{"compound": "BaFeLaO₆Sn", "space_group": "#7", "method": "CAM-B3LYP", "remark": "not the ground state", "net moment per formula unit [μB]": 5.0}